Formula & Space group & Case & Method & Remark & Result & measured \\
\hline
Li3NdHo2Te6 (lithium neodymium holmium telluride) & C2/m & - & r2SCAN+rVV10 & - & electron effective mass along [100] 0.36 m₀; electron mass parallel to the b-axis 0.37 m₀; effective electron mass along c* 0.47 m₀ & - \\
corundum-type thulium sesquisulfide & - & valence-band holes & r2SCAN + spin-orbit coupling & - & 900 K Seebeck coefficient when doped to 1e+18 carriers per cubic centimeter 757 μV K⁻¹; 900 K Seebeck coefficient when doped to 1e+19 carriers per cubic centimeter 559 μV K⁻¹; 900 K Seebeck coefficient when doped to 1e+20 carriers per cubic centimeter 364 μV K⁻¹; 900 K Seebeck coefficient when doped to 1e+21 carriers per cubic centimeter 190 μV K⁻¹ & - \\
intermetallic Nb6FeCo & Pm-3 & - & r2SCAN + spin-orbit coupling & - & cobalt orbital moment m_orb for S ∥ a 0.075 μ_B; iron orbital moment m_orb for S ∥ a 0.051 μ_B & - \\
intermetallic LaIr2PdAl4 & R-3m & - & r2SCAN & - & ωp 4.22 eV; Fermi-surface rms average of vF 5.55 ×10⁵ m/s; λ × ρ0 17.8 ×10⁻¹⁶ Ω m²; ħω_p,min 2.65 eV; largest principal value of ωp 4.82 eV; ρλ product along the best axis 14.8 ×10⁻¹⁶ Ω m² & - \\
KHgSbBr6 & P312 & - & HSE06 & - & computed VBM–CBM gap 2.79 eV & - \\
La2Rh4GaGe3 (lanthanum rhodium gallium germanide) & P-4m2 & - & r2SCAN & - & Drude plasma frequency 3.7 eV; Fermi velocity vF (rms) 0.40 ×10⁶ m/s; sum of the spin-up and spin-down DOS at the Fermi energy 0.63 per eV per atom; electron–phonon mass-enhancement parameter λ 0.85; transport electron-phonon coupling constant 0.90; phonon energy ħω where cumulative λtr(ω) reaches λtr/2 8.7 meV & - \\
cubic Ag2O & Pn-3m & interstitial Cu & r2SCAN with HSE06 band edges & - & E(+/0) - E_VBM 0.99 eV; E_CBM - E(+/0) 0.15 eV & - \\
Sc4InN2S & P-6m2 & - & r2SCAN & - & magnitude of the N quadrupole coupling constant 0.080 MHz; highest NQR transition frequency for N 0.060 MHz; Vzz(S) 3.44 ×10²¹ V/m²; asymmetry parameter of the electric field gradient at S 0.00; magnitude of the S quadrupole coupling constant 5.78 MHz; highest NQR transition frequency for S 2.89 MHz & - \\
Mn4FeZnN2 (manganese iron zinc nitride) & P-6m2 & - & r2SCAN & - & Vzz(N) -0.85 ×10²¹ V/m²; asymmetry parameter of the electric field gradient at N 0.13; magnitude of the N quadrupole coupling constant 0.418 MHz; highest NQR transition frequency for N 0.327 MHz & - \\
Li2S (lithium sulphide) & Fm-3m & - & HSE06+D3 & - & computed Eg (direct) 5.84 eV; calculated density 1.81 g cm⁻³; energy relative to competing phases -816 meV/atom & density 1.66 g/cm³ (given as specific gravity) \\
Ag2CuNTe4 & I-4 & - & optB86b-vdW & doubtful: it includes the strain energy of another functional's geometry & E_f 0.32 eV atom⁻¹ & - \\
InSiS3 & P-31m & two-dimensional crystal, 1 layer & rev-vdW-DF2 & - & energy of cleavage 0.28 J/m² & - \\
Ca3Ni6SiB2 & R-3m & - & r2SCAN & - & occupation n_3d per Ni atom 8.9; occupied Ni 3d band center relative to the Fermi level -2.27 eV; occupation n_3p per Si atom 3.7; occupied Si 3p band center relative to the Fermi level -3.05 eV; occupation n_2p per B atom 2.9; occupied B 2p band center relative to the Fermi level -4.28 eV & - \\
BaLaFe2O6 (barium lanthanum iron oxide) & P4/mmm & - & r2SCAN+U & - & Ba 5d partial density of states at the Fermi level per eV per Ba atom 0.001; La 5d partial density of states at the Fermi level per eV per La atom 0.001; La 4f partial density of states at the Fermi level per eV per La atom 0.002; Fe 3d partial density of states at the Fermi level per eV per Fe atom 0.12; O 2p partial density of states at the Fermi level per eV per O atom 0.12 & - \\
intermetallic FeIr2 & C2/m & Mössbauer hyperfine parameters of 193Ir & r2SCAN & - & average isomer shift relative to Ir metal 0.38 mm/s & - \\
Sc2S2IBr & Pmm2 & - & r2SCAN+rVV10 shifted to the HSE06 gap & - & computed onset–gap separation (E_onset − E_gap) 0.17 eV; threshold energy for direct absorption of 10 per micrometer 3.33 eV; direct optical absorption coefficient α at λ = 589 nm 0.00 per μm; ideal solar cell efficiency for a 0.5 μm thick absorber with direct absorption only 6.1 % & - \\
NbRuPt & Cmcm & - & r2SCAN & - & computed Eg^SOC 0.00 eV & - \\
MgCd2PuO6 (magnesium cadmium plutonium oxide) & R3 & - & r2SCAN+U & - & site-projected magnetic moment of Pu 2.17 μ_B & - \\
intermetallic TiTaRh & Cmcm & - & r2SCAN & - & bulk elastic modulus 204 GPa & - \\
Pr12Re5C15 & P-62m & - & r2SCAN & - & N(EF) including spin-orbit coupling 0.21 per eV per atom & - \\
SrLaMnFeO6 & Cm & - & r2SCAN+U & - & electron mass parallel to the b-axis 0.91 m₀; electron effective mass me* at 4° from c 1.0 m₀; effective electron mass at 4° to the a* axis 1.2 m₀ & - \\
intermetallic Nb6RuZn & Pm-3 & - & r2SCAN & - & Nb 4d partial density of states at the Fermi level per eV per Nb atom 0.62; Ru 4d partial density of states at the Fermi level per eV per Ru atom 0.23; Zn 3d partial density of states at the Fermi level per eV per Zn atom 0.028 & - \\
Sr3BiP (strontium bismuth phosphide) & Pnma & - & r2SCAN+rVV10 and r2SCAN & - & average longitudinal optical (LO) phonon energy 17 meV & - \\
ZrTiSbP & P-3m1 & - & r2SCAN & - & DOS at the Fermi level 0.30 per eV per atom & - \\
CeCoSb2 & P4/nmm & - & r2SCAN & - & spontaneous magnetization 0.050 T; spin polarisation at the Fermi level -65 % & - \\
intermetallic IrPdGa2 & P4/mmm & - & r2SCAN & - & ⟨V_Bader⟩(Ir) 18.1 Å^3; ⟨V_Bader⟩(Pd) 16.6 Å^3; ⟨V_Bader⟩(Ga) 11.1 Å^3 & - \\
Rb5CuO2Te & P4/mmm & - & r2SCAN+rVV10 & - & me* (∥ ab) 1.4 m₀; c-axis electron effective mass 0.49 m₀ & - \\
ScAgSi (scandium silver silicide) & Pnma & - & r2SCAN & - & percentage of solar radiation absorbed by an opaque slab 47 %; visible light transmittance of a 10 nm film 21 %; width of the hyperbolic frequency range 0.00 eV; average interband ε₂ between 800 and 2500 nm 23 & - \\
Ni(IO3)2·4H2O & P21/c & - & r2SCAN+rVV10 & - & magnitude of the I quadrupole coupling constant 916 MHz; highest NQR transition frequency for I 274 MHz & - \\
FeGe2 (iron digermanide) & C2/m & - & r2SCAN & - & occupation n_3d per Fe atom 6.9; occupied Fe 3d band center relative to the Fermi level -2.24 eV; occupation n_4s per Ge atom 1.5; occupied Ge 4s band center relative to the Fermi level -8.54 eV; occupation n_4p per Ge atom 2.7; occupied Ge 4p band center relative to the Fermi level -4.02 eV & - \\
Rb2CdP2Se6 & P21/c & - & r2SCAN+rVV10 & - & computed VBM–CBM gap 2.24 eV & band gap 2.58 eV (monoclinic) \\
intermetallic CaLa2Ag6 & P6/mmm & - & r2SCAN & - & Vzz(Ca) 0.45 ×10²¹ V/m²; asymmetry parameter of the electric field gradient at Ca 0.00; magnitude of the Ca quadrupole coupling constant 0.445 MHz; highest NQR transition frequency for Ca 0.095 MHz; Vzz(La) 4.50 ×10²¹ V/m²; asymmetry parameter of the electric field gradient at La 0.00 & - \\